formula & symmetry & theory & states at the Fermi level [per eV per atom] \\
\hline
Y5NiGa2 & Pbam & r²SCAN & 0.78 \\
Sr-Ca-Pt-Au compound SrCaPtAu & F-43m & r²SCAN & 0.53 \\
Mg-Pt-In compound MgPt2In2 & Pmmn & r²SCAN & 0.40 \\
marcasite-type manganese diantimonide & - & r²SCAN & 0.36 \\
V2NiPt3 & Pmm2 & r²SCAN & 0.63 \\
Zr-Rh-Pt-Zn compound ZrRhPtZn & I-4m2 & r²SCAN & 0.29 \\
Au-Ga compound AuGa8 & I4/mmm & r²SCAN & 0.36 \\
Hf-Ir-Au compound HfIr2Au & P4/mmm & r²SCAN & 0.78 \\
Ti-Au-Al compound Ti2Au8Al & Immm & r²SCAN & 0.48 \\
Y-Ir-In compound Y5Ir4In & P4/mmm & r²SCAN & 0.36 \\
Sr-Ca-Au compound SrCa2Au3 & Cmmm & r²SCAN & 0.67 \\
tantalum rhodium boride TaRhB3 & Cmcm & r²SCAN & 0.20 \\
La2Ir4ZnSb3 & P-4m2 & r²SCAN & 0.42 \\
ordered Zr0.25Ti0.75Ni3 & P4/mmm & r²SCAN & 0.19 \\
La2NiGe3 & Pmm2 & r²SCAN & 0.37 \\
Ti4InC2 & R-3m & r²SCAN & 0.49 \\